eta-carbide CNb₄Ni₂ was studied in r2SCAN, where its distance to the convex hull equals 0.0 meV per atom, its atomisation energy per atom equals 6.49 eV per atom, its density of states at the Fermi energy equals 1.04 per eV per atom, its Sommerfeld constant without mass enhancement equals 17.15 mJ/(mol K²) and its crystallographic density Dx equals 8.40 g cm⁻³.

NbTiMo4 (Cmmm) was studied in PBEsol+DMFT, where its Sommerfeld constant equals 8.904 mJ/(mol K²).

Within PBEsol+DMFT, Na₂O₆RuSc (Fm3̄m, cubic) is found to have a Sommerfeld constant of 10.53 mJ/(mol K²).

strontium monoaluminate (SrAl₂O₄) (P2₁, monoclinic) was studied in r2SCAN, harmonic, at constant volume, where its isochoric heat capacity at 298 K from r2SCAN harmonic lattice dynamics equals 121.8 J/(mol K). Measurements on SrAl2O4 (P21) find a heat capacity of 119.03 J/(mol K) (298 K).

Sc₃Zr (Imm2, orthorhombic) was studied in r2SCAN, where its distance to the convex hull equals 19 meV per atom, its atomisation energy per atom equals 4.43 eV per atom, its density of states at the Fermi energy equals 1.09 per eV per atom, its Sommerfeld constant without mass enhancement equals 10.24 mJ/(mol K²) and its crystallographic density Dx equals 3.86 g cm⁻³.

ordered CrSb₀.₂₅P₁.₇₅ (P1, triclinic) (under 20 GPa pressure) was studied in PBEsol+DMFT, where its Sommerfeld constant equals 2.307 mJ/(mol K²).

Within r2SCAN+U, Ca₃Fe₇MnO₂₄Sr₅ (Cm, monoclinic) is found to have a distance to the convex hull of 19 meV per atom, a density of states at the Fermi energy of 0.10 per eV per atom, a Sommerfeld constant without mass enhancement of 9.2 mJ/(mol K²) and a crystallographic density Dx of 5.17 g cm⁻³.

Within r2SCAN, Ga₄IrRh (I4₁/amd, tetragonal) is found to have a distance to the convex hull of 92 meV per atom, an atomisation energy per atom of 4.44 eV per atom, a density of states at the Fermi energy of 0.46 per eV per atom, a Sommerfeld constant without mass enhancement of 6.54 mJ/(mol K²), a crystallographic density Dx of 9.47 g cm⁻³ and a formation energy per atom including spin-orbit coupling of -0.448 eV per atom.